DFT-PBEsol run on intermetallic ZrRhCo4 (#216) finished: volume of the conventional unit cell (Z = 4) = 300.5 Å³, volume per atom = 12.52 Å³
DFT-PBE run on Ag (Fm-3m) finished: volume of the conventional unit cell (4 atoms) = 71.32 Å³
MACE-MPA-0 (machine-learned potential) run on niobium vanadium chromium nitride (NbV2CrN4) (#65) finished: volume of the conventional unit cell (16 atoms) = 146.5 Å³, volume per atom = 9.159 Å³
DFT-r2SCAN run on Na2V3O6F5 (Cc) finished: volume of the conventional unit cell (Z = 4) = 776.3 Å³